Simulation summary

- Ge2BrF4 in C2: r2SCAN+rVV10 unit cell volume (28 atoms) 511.6 Å³